Calculated properties

- monoclinic Be2VN3 (Cc): an optimally tuned hybrid (PBE-based) excess of the minimum direct energy gap over E_g as predicted by the optimally tuned hybrid 0.29 eV, tuned percentage of short-range HF exchange 16.8 %, quadratic spread of the Wannier function used to tune the functional 1.58 Å²